Calculations on ZrHfO₄ in Cmmm with MACE-MPA-0 (machine-learned potential) yield a unit cell volume of 156.5 Å³, a number of formula units Z of 2 and a volume per atom of 13.04 Å³.
With BLYP, we obtain for cubic SrF₂ a unit cell volume of 209.1 Å³ and a number of formula units Z of 4.
With PET-OMat-S (machine-learned potential), we obtain for VWO₅ in C2/c a unit cell volume of 433.8 Å³, a number of atoms in the cell of 28 and a volume per atom of 15.49 Å³.
With GGA-PBEsol, we obtain for Nb₂MoPt in Immm a unit cell volume of 130.8 Å³, a number of atoms in the cell of 8 and a volume per atom of 16.36 Å³.
With r2SCAN+U, we obtain for Ca₂Cu₆Pt₇AuO₂₄ in P1̄ a unit cell volume (40 atoms) of 423.6 Å³ and a volume per atom of 10.59 Å³.
With rVV10, we obtain for CuAs₂Se in P3m1 a unit cell volume of 90.01 Å³, a number of formula units Z of 1 and a volume per atom of 22.50 Å³.
Calculations on Cd3ZnS4 in P3m1 with GGA-PBE yield a unit cell volume of 196.8 Å³, a number of atoms in the cell of 8 and a volume per atom of 24.60 Å³.
With EAM (force field), we obtain for Ta₅W₃ in R32 a unit cell volume (hexagonal axes) of 418.8 Å³, a number of atoms in the cell of 24 and a volume per atom of 17.45 Å³.
With r²SCAN, we obtain for GaB4N4Sb in Imm2 a unit cell volume (Z = 2) of 186.2 Å³.
With MACE-MPA-0 (machine-learned potential), we obtain for Au₂Cu in I4/mmm a unit cell volume of 96.79 Å³, a number of atoms in the cell of 6 and a volume per atom of 16.13 Å³.
Calculations on TaNbRu₄Pt₂ in I4/mmm with HSE yield a unit cell volume (16 atoms) of 232.9 Å³ and a volume per atom of 14.55 Å³.
Calculations on CoCrP2 in P21/m with GGA-PBEsol yield a unit cell volume of 91.33 Å³, a number of formula units Z of 2 and a volume per atom of 11.42 Å³.
With GGA-PBEsol, we obtain for Al5N2As2Sb in R3m a unit cell volume (hexagonal axes, 30 atoms) of 543.9 Å³ and a volume per atom of 18.13 Å³.
Calculations on CdIrF₆ in R3̄ with HSE yield a unit cell volume (hexagonal axes) of 363.6 Å³ and a number of atoms in the cell of 24.
Calculations on ZrTaNbN in P4mm with GGA-PBEsol yield a unit cell volume of 120.0 Å³ and a number of atoms in the cell of 8.
Calculations on LaY₂Ge₄ in Immm with r²SCAN yield a unit cell volume (Z = 2) of 324.2 Å³ and a volume per atom of 23.16 Å³.